Computed values

| Formula | Symmetry | Case | measured | Functional | Remark | Result |
|---|---|---|---|---|---|---|
| orthorhombic BaZn$_{2}$Sb$_{2}$(010) | Pnma, No. 62 | 6.7-Å-thick slab | - | PBEsol | - | CBM depth below vacuum 3.44 eV |
| hexagonal Ti$_{2}$AlN | P6$_{3}$/mmc, No. 194 | calculated at 300 K | thermal conductivity = 34 W/(m K) (211 MAX phase, 298 K), thermal conductivity = 60 W/(m K) (298 K, sample with high residual resistivity ratio) | r2SCAN | metallic, and in good metals electrons carry most of the heat; the lattice part leaves out scattering by electrons, so may be too high | electronic thermal conductivity κ$_{e}$ at 300 K estimated using the Wiedemann-Franz law 41 W/m-K; lattice thermal conductivity along the a axis 46 W/m-K; lattice contribution to the b-axis thermal conductivity 46 W/m-K; c-axis lattice thermal conductivity 24 W/m-K |
| B-Ta$_{2}$O$_{5}$ | C2/c, No. 15 | hydrogen incorporated on the oxygen sublattice, Wyckoff site 8f, x = 0.11, y = 0.45, z = 0.97, optimal growth conditions for forming this defect | - | r²SCAN with HSE06 band edges | further charges may be stable | formation energy (charge +1, Fermi level at VBM) -2.58 eV; formation energy (charge 0, Fermi level at VBM) 1.56 eV |
| tetragonal La$_{5}$Ni$_{2}$Ge | I4/mcm, No. 140 | - | - | r2SCAN | - | unscreened Drude plasma energy 2.36 eV; lowest of the three principal unscreened plasma energies 1.63 eV; position of the lowest plasmon resonance 11.15 eV; −ε′/ε″ (633 nm) 0.14; α$_{s}$ (opaque sample) 38 %; visible light transmission (VLT) through a 10 nm film 22 % |
| Rh(111)/Y$_{2}$O$_{3}$(110) stack | - | - | - | r²SCAN+rVV10 | - | interfacial separation 2.32 angstrom |
| monoclinic Ba$_{3}$PdAl$_{10}$O$_{20}$ | C2/m, No. 12 | - | - | r2SCAN | - | electron effective mass at 3° from the a axis 49 m_0 |
| monoclinic MgGe$_{4}$O$_{9}$ | C2, No. 5 | - | - | HISS | - | lowest zone-center optical phonon frequency (negative if imaginary) -106.7 1/cm |
| triclinic C$_{14}$H$_{13}$IN$_{2}$O$_{3}$ | P$\bar{1}$, No. 2 | - | - | r²SCAN+rVV10 | - | computed direct band gap with SOC 2.40 eV |